orthorhombic GaB₄P₄Sb (Imm2, no. 44) by DFT-r2SCAN → maximum first-shell bond length around antimony 2.217 Å